r²SCAN predicts that the 189Os Mössbauer spectrum of OsSeS (space group P21/c) has an Os IS (vs. 189Ir source) of 0.81 mm/s. r²SCAN gives the 189Os Mössbauer parameters of LiY2Os (space group Fm-3m) an Os IS (vs. 189Ir source) of -1.61 mm/s and an Os quadrupole coupling constant of 0.00 mm/s. r²SCAN predicts that the 189Os Mössbauer parameters of BiFe2OsO8 (space group Cmmm) has an Os IS (vs. 189Ir source) of -0.62 mm/s. r²SCAN gives the 189Os Mössbauer spectrum of NaSr3OsO6 (space group R-3c) an Os IS (vs. 189Ir source) of -0.19 mm/s.